DFT results

formula & space group & case & method & volumetric strain [%] \\
\hline
tetragonal ordered In0.4Al0.6P & No. 119 & pressurized to 3 GPa & HSE06 & -3.357 \\